{"formula": "Bi₄Be₃O₃", "sg": "P321", "xc": "r2SCAN+rVV10", "cell volume V [Å³]": 225.2, "number of atoms in the cell": 10, "volume per atom [Å³]": 22.52}
{"formula": "Zr₂Ru₆C", "sg": "Fm3̄m", "xc": "PET-MAD-S 1.6 (machine-learned potential)", "cell volume V (Z = 4) [Å³]": 512.9}
{"formula": "ThCr2Si2-type BaRu2As2", "sg": "I4/mmm", "xc": "MACE-MPA-0 (machine-learned potential)", "cell volume V (Z = 2) [Å³]": 220.4}
{"formula": "InAl2AsSb2", "sg": "I-4m2", "xc": "LDA", "cell volume V (Z = 2) [Å³]": 336.4, "volume per atom [Å³]": 28.03}
{"formula": "TiV₄Mo", "sg": "Cmmm", "xc": "HISS", "cell volume V (Z = 2) [Å³]": 167.2}
{"formula": "NiS", "sg": "Cmc2₁", "xc": "PET-OMat-S (machine-learned potential)", "cell volume V [Å³]": 126.5, "number of atoms in the cell": 8}
{"formula": "SrMg₂Sb₂O₈", "sg": "R3̄", "xc": "r2SCAN", "cell volume V (hexagonal axes, Z = 3) [Å³]": 519.6}
{"formula": "Hf₂MoGe₂", "sg": "P4/mbm", "xc": "r2SCAN", "cell volume V (10 atoms) [Å³]": 173.6}